Simulation summary

Q: What does r²SCAN give for Cu2 In1 Sr1 [R-3m, no. 166]?
A: The 400–700 nm absorption cross section per volume of a sphere in water in the small-particle limit is 39 μm²/μm³ and the 700–1350 nm absorption cross section per volume of a sphere in water in the small-particle limit is 4.5 μm²/μm³.

Task: estimate the r²SCAN result for Al12 Co1 [Im-3, no. 204].
Answer: 400–700 nm absorption cross section per volume of a sphere in water in the small-particle limit 5.8 μm²/μm³ and 700–1350 nm absorption cross section per volume of a sphere in water in the small-particle limit 1.9 μm²/μm³